| Crystal | Symmetry | Functional | Result |
|---|---|---|---|
| NaLi2YP2 | P-3m1 | vdW-DF-C09 | unit cell volume 104.5 Å³; number of atoms in the cell 6; volume per atom 17.41 Å³ |
| Si5P6H2 | I-43m | r2SCAN | volume of the unit cell 1027 Å³; number of atoms in the cell 52; volume per atom 19.75 Å³ |
| Zr3Ir3SiP2 | Pnma, #62 | r2SCAN | unit cell volume 560.9 Å³; number of formula units Z 4; volume per atom 15.58 Å³ |
| Al2TeSSe | Cc, #9 | PBEsol | cell volume V (Z = 4) 558.0 Å³ |
| VMo2O6 | P42/mnm, #136 | HSE06 | volume of the conventional unit cell (Z = 2) 191.7 Å³ |
| CrTiF5 | C2/m, #12 | r2SCAN+U | cell volume V (14 atoms) 202.2 Å³ |
| ErScOS2 | P4/nmm | r2SCAN | volume of the conventional unit cell (Z = 2) 183.8 Å³ |
| YScSb | P4/nmm | WC | unit cell volume (Z = 2) 149.3 Å³ |